Calculated properties

According to r2SCAN, the (0001) surface of Zr13Hg6N8 in P-3m1 (remark: on (0001), next to Hg) has a r2SCAN final-state (FS) energy of H2O split into neighbouring adsorbates of 0.46 eV.